DFT results

Formula, Symmetry, System, Theory, Remark, Result
ScAgTe2, P-3m1, -, PBEsol, -, G_VRH 23.04 GPa; Young's modulus E in the Hill approximation 61.57 GPa; second-order elastic constant C11 90.55 GPa; second-order elastic constant C12 45.12 GPa; second-order elastic constant C13 49.51 GPa; second-order elastic constant C33 96.31 GPa
Cs₅CuO₂Te, P4/mmm, -, PET-OMat-S (machine-learned potential), -, G_VRH 7.07 GPa; Young's modulus E in the Hill approximation 18.62 GPa; second-order elastic constant C11 28.83 GPa; second-order elastic constant C12 8.27 GPa; second-order elastic constant C13 11.53 GPa; second-order elastic constant C33 32.17 GPa
Lu₃PBi₂, P-3m1, -, SevenNet-0 (machine-learned potential), -, G_VRH 24.36 GPa; Young's modulus E in the Hill approximation 65.28 GPa; second-order elastic constant C11 94.13 GPa; second-order elastic constant C12 45.06 GPa; second-order elastic constant C13 59.86 GPa; second-order elastic constant C33 97.96 GPa
MgPbSnS₃, P3m1, -, PBEsol, -, G_VRH 32.59 GPa; Young's modulus E in the Hill approximation 83.79 GPa; second-order elastic constant C11 100.7 GPa; second-order elastic constant C12 40.86 GPa; second-order elastic constant C13 50.38 GPa; second-order elastic constant C33 102.6 GPa
Ba₂Ga₃Ge, P6/mmm, -, MACE-MPA-0 (machine-learned potential), -, G_VRH 25.99 GPa; Young's modulus E in the Hill approximation 62.49 GPa; second-order elastic constant C11 77.57 GPa; second-order elastic constant C12 18.26 GPa; second-order elastic constant C13 17.46 GPa; second-order elastic constant C33 56.49 GPa
ordered ZnSn₀.₅Ge₀.₅P₀.₅As₁.₅, P1, -, MACE-MPA-0 (machine-learned potential), -, G_VRH 27.82 GPa; Young's modulus E in the Hill approximation 72.97 GPa; Γ-point frequency of the computational cell's topmost phonon branch 322.7 cm-1; mixing energy relative to Zn₂Ge₂PAs₃ and Zn₂Sn₂PAs₃ in the C2 structure 5.992 meV atom⁻¹; Poisson's ratio (Hill) 0.311; longitudinal sound velocity vl (polycrystalline) 4.515 km s⁻¹
Mn₃Ir, Pm-3m, -, SevenNet-0 (machine-learned potential), doubtful: the cell is unstable against strain in DFT, G_VRH 97.98 GPa; Young's modulus E in the Hill approximation 270.2 GPa; second-order elastic constant C11 433.4 GPa; second-order elastic constant C12 340.3 GPa; second-order elastic constant C44 160.4 GPa; Poisson's ratio (Hill) 0.379
ordered WAl₀.₂₅In₀.₇₅O₄, P-1, -, CHGNet 0.3.0 (machine-learned potential), -, G_VRH 50.99 GPa; Young's modulus E in the Hill approximation 138.3 GPa; Γ-point frequency of the computational cell's topmost phonon branch 677.7 cm-1; mixing energy relative to WAlO₄ and WInO₄ in the I41/a structure 17.63 meV atom⁻¹; Poisson's ratio (Hill) 0.356; longitudinal sound velocity vl (polycrystalline) 5.441 km s⁻¹
La2FeIr4Sn3, P-4m2, on the lattice of La2FeIr4Ge3, PET-OMat-S (machine-learned potential), -, G_VRH 41.19 GPa; Young's modulus E in the Hill approximation 116.3 GPa; second-order elastic constant C11 249.3 GPa; second-order elastic constant C12 185.1 GPa; second-order elastic constant C13 206.4 GPa; second-order elastic constant C33 309.1 GPa
NaCdF3, R3c, -, LDA, -, G_VRH 18.57 GPa; Young's modulus E in the Hill approximation 51.08 GPa; second-order elastic constant C11 109.4 GPa; second-order elastic constant C12 70.67 GPa; second-order elastic constant C13 55.34 GPa
BaSrS2O8, P-3m1, -, r2SCAN, -, G_VRH 21.60 GPa; Young's modulus E in the Hill approximation 57.15 GPa; second-order elastic constant C11 85.35 GPa; second-order elastic constant C12 41.92 GPa; second-order elastic constant C13 37.45 GPa
Mg2Pd2Al, Immm, -, MACE-MPA-0 (machine-learned potential), -, "G_VRH 30.96 GPa; Young's modulus E in the Hill approximation 82.33 GPa; Poisson's ratio (Hill) 0.330; longitudinal sound velocity vl (polycrystalline) 4.746 km s⁻¹; speed of sound (shear waves, polycrystal) 2.393 km s⁻¹; ΘD (elastic) 306.5 K"
Fe₂Co₂Ni₃Pt, Fmmm, -, EAM (force field), -, G_VRH 58.75 GPa; Young's modulus E in the Hill approximation 158.6 GPa; Γ-point frequency of the computational cell's topmost phonon branch 300.1 cm-1; mixing energy relative to FeCoNi₂ and FeCoPt₂ in the P4/mmm structure -9.916 meV atom⁻¹; Poisson's ratio (Hill) 0.350; longitudinal sound velocity vl (polycrystalline) 4.812 km s⁻¹
Li₃AlP₂, Ibam, -, PET-OMAD-S (machine-learned potential), -, "G_VRH 20.09 GPa; Young's modulus E in the Hill approximation 52.03 GPa; Poisson's ratio (Hill) 0.295; longitudinal sound velocity vl (polycrystalline) 6.025 km s⁻¹; speed of sound (shear waves, polycrystal) 3.251 km s⁻¹; ΘD (elastic) 428.9 K"